First-principles data

r2SCAN predicts that Ca2Ir2P [C2/c, #15] has a shortest Ir–P bond length of 2.33 Å and a shortest Ca–Ir bond length of 2.98 Å.
r2SCAN+rVV10 gives C5H7N9 [Pc, #7] a shortest H–N bond length of 1.01 Å, a shortest C–N bond length of 1.15 Å and a first-neighbor distance r(N–N) of 1.32 Å.
r2SCAN predicts that HoCo4B4 [P42/nmc, #137] has a first-neighbor distance r(B–B) of 1.75 Å, a shortest Co–B bond length of 2.03 Å and a shortest Ho–Co bond length of 2.80 Å.
r2SCAN gives TaIr4Al5 [P4/mmm, #123] a shortest Ir–Al bond length of 2.58 Å and a shortest Ta–Al bond length of 2.85 Å.
r2SCAN gives Zr6AlN [R-3, #148] a shortest Zr–N bond length of 2.25 Å and a shortest Zr–Al bond length of 3.10 Å.
r2SCAN gives Cs3(NH3)4H3 [I-43d] a shortest N–H bond length of 1.03 Å, a first-neighbor distance r(H–H) of 1.96 Å and a shortest Cs–H bond length of 3.09 Å.
r2SCAN gives TmPdIn [P-62m, #189] a shortest Pd–In bond length of 2.74 Å and a shortest Tm–Pd bond length of 2.98 Å.
r2SCAN gives Ca2Rh5ZnSi2 [P4/mbm, #127] a shortest Rh–Si bond length of 2.35 Å, a shortest Rh–Zn bond length of 2.69 Å and a shortest Ca–Si bond length of 2.80 Å.
r2SCAN gives Ti7NiC5 [Cmcm, #63] a shortest Ti–C bond length of 2.06 Å and a shortest Ti–Ni bond length of 2.36 Å.
r2SCAN gives ScNi4Zn8 [I4/mmm] a shortest Ni–Zn bond length of 2.44 Å and a shortest Sc–Zn bond length of 2.82 Å.
r2SCAN+rVV10 predicts that Ba2As2Se5 [P21, #4] has a shortest As–Se bond length of 2.35 Å and a shortest Ba–Se bond length of 3.26 Å.
r2SCAN predicts that Ca3Er2PuN6 [C2/m, #12] has a shortest Pu–N bond length of 2.15 Å, a shortest Er–N bond length of 2.38 Å and a shortest Ca–N bond length of 2.48 Å.
r2SCAN gives CoCuGe [P4/nmm] a shortest Co–Ge bond length of 2.34 Å and a shortest Cu–Ge bond length of 2.42 Å.
r2SCAN predicts that YMnSi [P4/nmm] has a shortest Mn–Si bond length of 2.55 Å and a shortest Y–Si bond length of 2.98 Å.
r2SCAN predicts that ScAgZn10 [Pmmm] has a first-neighbor distance r(Zn–Zn) of 2.43 Å, a shortest Ag–Zn bond length of 2.81 Å and a shortest Sc–Zn bond length of 3.00 Å.
r2SCAN+U predicts that K2MnCl4·2H2O [I-42m, #121] has a shortest O–H bond length of 0.97 Å, a shortest Mn–O bond length of 2.18 Å, a shortest H–Cl bond length of 2.29 Å and a shortest K–Cl bond length of 3.29 Å.
r2SCAN gives HfNiAl4 [Cmcm, #63] a shortest Ni–Al bond length of 2.30 Å, a first-neighbor distance r(Al–Al) of 2.58 Å and a shortest Hf–Al bond length of 2.82 Å.
r2SCAN+rVV10 predicts that TlCuAmSe3 [Cmcm, #63] has a shortest Cu–Se bond length of 2.40 Å, a shortest Am–Se bond length of 2.83 Å and a shortest Tl–Se bond length of 3.27 Å.
r2SCAN+rVV10 gives SrAl2Te4 [I4/m, #87] a shortest Al–Te bond length of 2.63 Å and a shortest Sr–Te bond length of 3.35 Å.
r2SCAN gives NbNi3Pt4 [I4/mmm, #139] a shortest Ni–Pt bond length of 2.62 Å and a shortest Nb–Pt bond length of 2.70 Å.
r2SCAN gives Y2Mg3Pd4 [P-3m1] a first-neighbor distance r(Pd–Pd) of 2.72 Å, a shortest Mg–Pd bond length of 2.78 Å and a shortest Y–Pd bond length of 2.89 Å.
r2SCAN gives AgAu9Sn2 [P-1, #2] a shortest Ag–Au bond length of 2.73 Å, a shortest Au–Sn bond length of 2.74 Å and a first-neighbor distance r(Au–Au) of 2.78 Å.
r2SCAN+U predicts that NaPuO3 [Pnma, #62] has a shortest Pu–O bond length of 2.09 Å and a shortest Na–O bond length of 2.38 Å.
r2SCAN gives V5In [Cmmm, #65] a first-neighbor distance r(V–V) of 2.50 Å and a shortest V–In bond length of 2.73 Å.